Calculated properties

EAM (force field) gives Fe3Cu5 (No. 99) a unit cell volume (8 atoms) of 95.18 Å³.
PBEsol gives YSc2AlN4 (Cm) a conventional cell volume (Z = 2) of 182.3 Å³.
PBE gives Ta (No. 229) a unit cell volume (2 atoms) of 36.58 Å³.
r²SCAN gives Ga2CrTe4 (No. 164) a conventional cell volume (7 atoms) of 213.1 Å³.
PBEsol gives Ag5PS4Cl2 (Amm2) a cell volume V of 492.4 Å³ and a number of formula units Z of 2.
r²SCAN predicts that Nd7Ru8O24 (Pm) has a cell volume (39 atoms) of 480.9 Å³.
r2SCAN+rVV10 gives KAuZrSe3 (No. 11) a unit cell volume (Z = 2) of 300.7 Å³ and a volume per atom of 25.06 Å³.
r²SCAN gives Fe3Al2O2N (No. 164) a conventional cell volume of 82.24 Å³ and a number of formula units Z of 1.
r2SCAN+rVV10 predicts that NbI2Br2 (Cm) has a conventional cell volume of 654.8 Å³ and a number of atoms in the cell of 20.
MACE-MPA-0 (machine-learned potential) gives Zr2PtNiSn2 (No. 160) a cell volume V (hexagonal axes) of 370.9 Å³ and a number of formula units Z of 3.
HSE06 gives ordered In0.75Ga0.25P (No. 215) a volume of the conventional unit cell of 194.2 Å³, a number of atoms in the cell of 8 and a volume per atom of 24.27 Å³.
PBEsol predicts that fcc K has a unit-cell volume (4 atoms) of 284.4 Å³.
PBE gives Li3Zn (No. 225) a unit cell volume of 264.7 Å³ and a number of atoms in the cell of 16.
PBEsol gives TaGe2 (No. 70) a cell volume V (Z = 16) of 851.7 Å³.
r²SCAN predicts that BaCo2F6 (No. 59) has a volume of the unit cell of 263.0 Å³, a number of atoms in the cell of 18 and a volume per atom of 14.61 Å³.
r2SCAN+D3(BJ) gives SrCd4Ge3 (No. 123) a cell volume V of 185.3 Å³, a number of formula units Z of 1 and a volume per atom of 23.17 Å³.
r2SCAN+rVV10 predicts that KGaSiTe4 (P4/nbm) has a conventional cell volume of 483.7 Å³ and a number of atoms in the cell of 14.
PBEsol gives Ru3As (No. 223) a cell volume of 112.0 Å³ and a number of formula units Z of 2.
HSE06 gives LiRuF6 (No. 149) a cell volume of 98.91 Å³ and a number of atoms in the cell of 8.
optB88-vdW gives CsCl-type LuHg (No. 221) a conventional cell volume of 46.23 Å³ and a number of formula units Z of 1.
PBEsol+U predicts that Cs5AgO2Te (P4/mmm) has a cell volume of 340.3 Å³, a number of formula units Z of 1 and a volume per atom of 37.81 Å³.
MACE-MPA-0 (machine-learned potential) gives TiMnRhCo (F-43m) a unit cell volume of 220.4 Å³, a number of atoms in the cell of 16 and a volume per atom of 13.77 Å³.
r2SCAN-L gives NbPd (No. 123) a cell volume (Z = 1) of 32.62 Å³.
PBEsol predicts that wurtzite ZnSe has a conventional cell volume of 89.27 Å³ and a number of formula units Z of 2.
PBEsol predicts that Ru5Mn3 (I4/mmm) (remark: not the ground state) has a volume of the unit cell (Z = 2) of 199.6 Å³.
r2SCANh gives AlVO3 (No. 161) a unit-cell volume (hexagonal axes) of 277.2 Å³, a number of atoms in the cell of 30 and a volume per atom of 9.240 Å³.
r2SCAN+rVV10 predicts that K5As2O4(N3)3 (No. 8) has a unit cell volume (Z = 2) of 701.6 Å³.
r2SCAN+rVV10 predicts that HfSiSe (No. 129) has a unit cell volume (Z = 2) of 108.5 Å³ and a volume per atom of 18.08 Å³.
r²SCAN predicts that NbNi12Ga3 (No. 123) has a volume of the unit cell of 180.8 Å³, a number of formula units Z of 1 and a volume per atom of 11.30 Å³.
PBEsol predicts that magnesiochromite (MgCr2O4) (remark: not the ground state) has a conventional cell volume (Z = 8) of 580.1 Å³.
AM05 predicts that Ni3In2Bi (No. 191) has a volume of the unit cell of 103.8 Å³ and a number of atoms in the cell of 6.
PBE predicts that ZrO2 (P42/nmc) has a cell volume V (6 atoms) of 69.27 Å³.